Calculated properties

formula & space group & theory & result \\
\hline
FeRbS2 & Immm & r²SCAN+rVV10 & unit cell volume 414.6 Å³; number of formula units Z 4 \\
In2Sc3N5 & C2/m & DFT (LDA) & unit cell volume 229.7 Å³; number of formula units Z 2 \\
AlGa2As3 & Imm2 & PET-OMat-S (machine-learned potential) & unit cell volume (Z = 2) 284.7 Å³ \\
ScTaMn4 & R3m & DFT (r2SCAN) & unit cell volume (hexagonal axes) 267.5 Å³; number of formula units Z 3 \\
Na2ICl & R-3m & DFT (r2SCAN) & unit cell volume (hexagonal axes) 332.6 Å³; number of formula units Z 3 \\
LiMgAs & F-43m & PET-OMAD-S (machine-learned potential) & unit cell volume (12 atoms) 232.8 Å³ \\
AlFe5Mn2 & I4/mmm & DFT (r2SCAN) & unit cell volume (Z = 2) 199.0 Å³ \\
AlB2-type Ga2Ba & P6/mmm & r²SCAN+D3(BJ) & unit cell volume 85.01 Å³; number of atoms in the cell 3; volume per atom 28.34 Å³ \\
Al2GaCu2 & P3m1 & DFT-PBEsol & unit cell volume (5 atoms) 72.77 Å³ \\
NbTlAg2O4 & I-42m & MS-PBEl & unit cell volume 280.2 Å³; number of formula units Z 2 \\
Mg11(CN2)9(OH)2Cl2 & P-3m1 & r²SCAN+rVV10 & unit cell volume 494.6 Å³; number of formula units Z 1; volume per atom 11.24 Å³ \\
sudovikovite (platinum(IV) selenide) & - & rev-vdW-DF2 & unit cell volume (Z = 1) 61.71 Å³ \\